With r²SCAN, we obtain for litidionite (KNaCuSi4O10) an electron mass (at 3° from a) of 6.0 m_e and an electron mass (at 13° from the normal to the ab plane) of 27 m_e.
With r²SCAN, we obtain for cubic La3Tl (space group Pm-3m) a plasma frequency of 3.34 eV, a rms Fermi velocity of 3.64 ×10⁵ m/s, a resistivity times mean free path of 17.1 ×10⁻¹⁶ Ω m² and a spin polarisation of current of 10 %.
With r²SCAN, we obtain for Hf2PdSi2 (space group C2/m) an elastic constant (C11) of 265 GPa, an elastic constant (C12) of 148 GPa, an elastic constant (C13) of 98.0 GPa, an elastic constant (C22) of 236 GPa, an elastic constant (C23) of 131 GPa and an elastic constant (C33) of 290 GPa.
Calculations on Ca2Al3Ge (space group Pmm2) with r²SCAN yield a states at the Fermi level of 0.38 per eV per atom.